MoW$_3$ (Cmcm) by DFT-PBEsol → volume of the unit cell (16 atoms) 250.2 Å³, volume per atom 15.64 Å³
RbGaPH (P6$_3$mc) by DFT-PBEsol → volume of the unit cell (8 atoms) 168.0 Å³
Hf$_3$Nb$_3$Sn$_2$ (R$\bar{3}$) by MACE-MPA-0 (machine-learned potential) → volume of the unit cell (hexagonal axes, 48 atoms) 964.9 Å³
SnI$_2$ (Pnma) by rev-vdW-DF2 → volume of the unit cell (12 atoms) 475.5 Å³
CaCu$_2$Si (R$\bar{3}$m) by PET-OMAD-S (machine-learned potential) → volume of the unit cell (hexagonal axes, 12 atoms) 210.0 Å³
Y$_3$Au$_3$Ag$_3$Al$_2$Ga (Imm2) by vdW-DF-cx → volume of the unit cell 461.8 Å³, number of atoms in the cell 24
MoSe$_3$ (P6$_3$22) by DFT-r2SCAN (remark: doubtful: the cell's symmetry or starting geometry may have kept it from a lower structure) → volume of the unit cell 186.8 Å³, number of formula units Z 2
MnCoAlSi (F$\bar{4}$3m) by DFT-r2SCAN → volume of the unit cell 174.1 Å³, number of atoms in the cell 16, volume per atom 10.88 Å³
ScAgSe$_2$ (R3m) by DFT-PBEsol → volume of the unit cell (hexagonal axes) 274.8 Å³, number of atoms in the cell 12
KAgO (R3m) by MACE-MPA-0 (machine-learned potential) → volume of the unit cell (hexagonal axes, 36 atoms) 745.8 Å³
AgLiTaNbO$_6$ (R3) by DFT-PBE → volume of the unit cell (hexagonal axes) 359.1 Å³, number of formula units Z 3
Ti$_2$Ni$_7$ (P$\bar{3}$1m) by DFT-r2SCAN → volume of the unit cell 406.8 Å³, number of formula units Z 4, volume per atom 11.30 Å³
RuCo$_2$Si$_6$ (P$\bar{3}$m1) by PET-OMat-S (machine-learned potential) → volume of the unit cell (Z = 1) 122.7 Å³, volume per atom 13.63 Å³
YbHg2 (P6/mmm) by DFT-r2SCAN → volume of the unit cell (Z = 1) 72.93 Å³
NiSi (Pmmn) by DFT-PBEsol → volume of the unit cell 45.21 Å³, number of atoms in the cell 4, volume per atom 11.30 Å³
Y6PbGe3Si4 (P1) by PET-OMAD-S (machine-learned potential) → volume of the unit cell 300.7 Å³, number of formula units Z 1
LaCePt$_2$In$_6$ (Amm2) by DFT-PBEsol → volume of the unit cell 474.8 Å³, number of atoms in the cell 20
Zn$_6$STe$_5$ (P$\bar{4}$m2) by Stillinger-Weber (force field) → volume of the unit cell 322.1 Å³, number of atoms in the cell 12, volume per atom 26.84 Å³
Y$_2$Co$_3$NiGe$_4$ (P$\bar{4}$m2) by DFT-r2SCAN → volume of the unit cell (10 atoms) 156.7 Å³, volume per atom 15.67 Å³
MgPd2Ga (P4/mmm) by DFT-HSE06 (remark: doubtful: it relaxed to a cell whose proportions differ from the given one's by over 8%) → volume of the unit cell 60.02 Å³, number of formula units Z 1
W5Cr4 (I4/mmm) by DFT-r2SCAN → volume of the unit cell 251.9 Å³, number of formula units Z 2
TiMnTe$_4$ (P$\bar{3}$m1) by rVV10 → volume of the unit cell (Z = 1) 163.7 Å³
ScHfNb (P4/nmm) by DFT-r2SCAN → volume of the unit cell 130.1 Å³, number of formula units Z 2
Y$_2$Ni$_2$Ga (Immm) by DFT-r2SCAN → volume of the unit cell 183.6 Å³, number of formula units Z 2, volume per atom 18.36 Å³
Cu$_4$Cd$_2$SnSiS$_2$Se$_6$ (Cm) by DFT-PBEsol → volume of the unit cell 709.0 Å³, number of formula units Z 2
Sn2Si5GeC2 (Cm) by DFT-PBEsol → volume of the unit cell (20 atoms) 355.4 Å³, volume per atom 17.77 Å³
HfSbPS6 (P-1) by r²SCAN+rVV10 → volume of the unit cell (18 atoms) 426.4 Å³, volume per atom 23.69 Å³
Sn$_2$HgO$_2$Cl$_2$ (C2/m) by DFT-PBEsol → volume of the unit cell 297.8 Å³, number of atoms in the cell 14
Y$_4$Co$_3$Ni (Cc) by DFT-r2SCAN → volume of the unit cell (64 atoms) 1324 Å³, volume per atom 20.69 Å³
wurtzite SiGe (P6$_3$mc) by AM05 → volume of the unit cell (4 atoms) 84.89 Å³
AgRbLi$_2$Te$_2$ (P4mm) by DFT-PBEsol → volume of the unit cell (6 atoms) 168.2 Å³
Sc$_3$RuAl$_3$Sn$_2$ (P$\bar{6}$2m) by MACE-MPA-0 (machine-learned potential) → volume of the unit cell (Z = 1) 176.7 Å³